First-principles data

WMoTe4 [Pmma, no. 51] | r2SCAN+rVV10 | net moment m per formula unit: 0.00 Bohr magnetons
GdIn3O6 [C2] | r2SCAN (remark: the magnetic order is undecided) | total spin moment: 1.75 μB per formula unit